Calculated properties

| Compound | Symmetry | Functional | Remark | Alloy formation enthalpy from the Fd-3m parent compounds TiCo2 and TiIr2 [meV per atom] |
|---|---|---|---|---|
| Ti2CoIr3 | No. 166 | r2SCAN-L | doubtful: it includes the strain energy of another functional's geometry | -70.31 |